Computed values

At the r2SCAN+U and PBEsol+U level, AlW3O8 (No. 2) shows a highest polar longitudinal frequency of 837 cm-1.
At the r2SCAN+rVV10 level, KMnTe2 (No. 119) shows an elastic constant (C11) of 39.3 GPa, an elastic constant (C12) of 14.4 GPa, an elastic constant (C13) of 24.0 GPa, an elastic constant (C33) of 29.9 GPa, an elastic constant (C44) of 13.4 GPa and an elastic constant (C66) of 9.6 GPa.
At the r2SCAN+rVV10 level, ordered ZnSe0.25S0.75 (No. 121) shows a density of 4.52 g/cm³, an energy above competing phases of 5 meV/atom and a cohesive energy of 3.26 eV/atom.
At the r²SCAN level, Sc3AuO (No. 140) shows a permittivity at 633 nm (ε1) of 2.8 and a permittivity at 633 nm (ε2) of 17.
According to r²SCAN, MnFeGa (No. 194) has a density of 7.48 g/cm³, an energy above competing phases of 71 meV/atom, a cohesive energy of 3.67 eV/atom and a states at Fermi level of 0.22 per eV per atom.
According to r²SCAN, YSc2Ga4 (Immm) has a states at the Fermi level per eV per atom of its element (Y 4d) of 0.67, a states at the Fermi level per eV per atom of its element (Sc 3d) of 1.21, a states at the Fermi level per eV per atom of its element (Ga 4s) of 0.022 and a states at the Fermi level per eV per atom of its element (Ga 4p) of 0.22.
According to r2SCAN shifted to the HSE06 gap, Sc2S3 (R-3) has a calculated onset above band gap of 0.48 eV, an onset of direct absorption at 10 per μm of 3.10 eV, a direct absorption at 589 nm of 0.00 per μm and an efficiency of an ideal solar cell 0.5 μm thick by direct absorption of 4.8 %.
At the HSE06 level, ZrSe2 (No. 186) shows an electronic permittivity of 9.20, a refractive index of 3.03, a birefringence of 0.981, a reflectance below the gap of 0.254 and an electronic polarisability of 13.6 Å³ per formula unit.
According to r2SCAN + spin-orbit coupling, Ba3Mn2ZrO9 (No. 194) has a magnetic anisotropy constant of -0.13 MJ/m³ and a magnetic anisotropy energy of -0.080 meV per magnetic atom.
According to r²SCAN, rock-salt AgCl has an isochoric specific heat at 298 K of 0.340 J/(g K).
According to r2SCAN+rVV10, Sn5GeTe7 (C2/m) has a nearest neighbours (Ge–Te) of 2.84 Å and a nearest neighbours (Sn–Te) of 2.94 Å.
According to r²SCAN, RuAgZnSn (No. 216) (in the RuRhZnSn lattice) (remark: doubtful: differences from other cells or methods may come from unequal k-meshes, smearings or other settings) has a lowest optical phonon at the zone centre (negative if imaginary) of 147.1 cm⁻¹.